First-principles data

| Formula | Symmetry | Method | Remark | Result |
|---|---|---|---|---|
| Sb2Te2Se | R3m, no. 160 | HSE06 + spin-orbit coupling | - | thermopower S (undoped, c direction, 900 K) 163 uV/K |
| KNaMoO2F4 | P4/nmm | r²SCAN + spin-orbit coupling | The holes are so heavy that they may hop rather than move in bands, which the calculation assumes | thermoelectric power of the undoped crystal at 900 K 309 uV/K |
| ScHCl | R-3m, no. 166 | HSE06 + spin-orbit coupling | - | thermoelectric power of the undoped crystal at 300 K -29 uV/K; thermoelectric power of the undoped crystal at 600 K -33 uV/K; thermoelectric power of the undoped crystal at 900 K -33 uV/K |
| Pt9Cu3B5 | P-62m | r²SCAN + spin-orbit coupling | The undoped crystal's own electrons and holes change the coefficient by 10 μV/K or more up to 10²¹ per cm³ at 300 K, up to 10²¹ at 600 K and up to 10²¹ at 900 K, and the second set's often at heavier doping and lower temperature too. Those values, of which some even have their sign reversed, hang on the overlap, and on giving electrons and holes the same relaxation time. r2SCAN can close a real gap. HSE06 gives these bands no gap | thermoelectric power of the undoped crystal at 300 K -12 uV/K; thermoelectric power of the undoped crystal at 600 K -21 uV/K; thermoelectric power of the undoped crystal at 900 K -26 uV/K |
| ZrTi2Ni2Pd2As4 | Pm | r²SCAN + spin-orbit coupling | The undoped crystal's own electrons and holes change the coefficient by 10 μV/K or more up to 10²⁰ per cm³ at 300 K, up to 10²¹ at 600 K and up to 10²¹ at 900 K, and the second set's often at heavier doping and lower temperature too. Those values, of which some even have their sign reversed, hang on the overlap, and on giving electrons and holes the same relaxation time. r2SCAN can close a real gap | thermoelectric power of the undoped crystal at 300 K -14 uV/K; thermoelectric power of the undoped crystal at 600 K -8 uV/K; thermoelectric power of the undoped crystal at 900 K -1 uV/K |
| ZrAl3-type Pd3In | - | r²SCAN + spin-orbit coupling | The undoped crystal's own electrons and holes change the coefficient by 10 μV/K or more up to 10²¹ per cm³ at 300 K, up to 10²¹ at 600 K and up to 10²¹ at 900 K, and the second set's often at heavier doping and lower temperature too. Those values, of which some even have their sign reversed, hang on the overlap, and on giving electrons and holes the same relaxation time | thermoelectric power of the undoped crystal at 300 K 5 uV/K; thermoelectric power of the undoped crystal at 600 K 0 uV/K; thermoelectric power of the undoped crystal at 900 K -12 uV/K |
| vacancy-ordered double perovskite cesium hexabromoplatinate | - | r²SCAN + spin-orbit coupling | The undoped crystal's own electrons and holes change the coefficient by 10 μV/K or more up to 10¹⁸ per cm³ at 900 K, and the second set's often at heavier doping and lower temperature too. Those values hang on the gap, and on giving electrons and holes the same relaxation time. r2SCAN usually makes a gap too narrow. HSE06 gives these bands a gap of 2.20 eV | thermoelectric power of the undoped crystal at 900 K -614 uV/K |
| β-silver tetraiodomercurate | - | r²SCAN + spin-orbit coupling | - | thermoelectric power of the undoped crystal at 900 K -318 uV/K |
| CuGaSeS | Cc, no. 9 | r²SCAN + spin-orbit coupling | The undoped crystal's own electrons and holes change the coefficient by 10 μV/K or more up to 10¹⁸ per cm³ at 900 K, and the second set's often at heavier doping and lower temperature too. Those values hang on the gap, and on giving electrons and holes the same relaxation time. r2SCAN usually makes a gap too narrow. HSE06 gives these bands a gap of 1.72 eV | thermoelectric power of the undoped crystal at 600 K -522 uV/K; thermoelectric power of the undoped crystal at 900 K -354 uV/K |
| SrPdP2O7 | Imma | r²SCAN + spin-orbit coupling | The undoped crystal's own electrons and holes change the coefficient by 10 μV/K or more up to 10¹⁹ per cm³ at 900 K, and the second set's often at heavier doping and lower temperature too. Those values hang on the gap, and on giving electrons and holes the same relaxation time. r2SCAN usually makes a gap too narrow. HSE06 gives these bands a gap of 2.55 eV | intrinsic Seebeck coefficient along the a axis at 600 K 761 uV/K; intrinsic Seebeck coefficient along the a axis at 900 K 544 uV/K; intrinsic Sbb(600 K) -640 uV/K; intrinsic Sbb(900 K) -507 uV/K; thermopower S (undoped, c direction, 600 K) -882 uV/K; thermopower S (undoped, c direction, 900 K) -620 uV/K |
| BaSn2 | P-3m1, no. 164 | HSE06 + spin-orbit coupling | - | thermoelectric power of the undoped crystal at 300 K 67 uV/K; thermoelectric power of the undoped crystal at 600 K 29 uV/K; thermoelectric power of the undoped crystal at 900 K -1 uV/K |
| ordered Cd0.5Zn0.5Te | R3m, no. 160 | HSE06 + spin-orbit coupling | - | thermoelectric power of the undoped crystal at 900 K -483 uV/K |